Simulation summary

Calculations on ZrNb<sub>3</sub>Se<sub>8</sub> (R-3m, rhombohedral) (-2.4% biaxial strain in the (0001) plane) with rev-vdW-DF2 yield a volume of 22.1 Å³/atom.

Calculations on C<sub>6</sub>H<sub>14</sub>ClEuN<sub>10</sub>O<sub>7</sub> (P-1, triclinic) with HSE06 hybrid DFT yield a calculated least direct gap of 2.19 eV.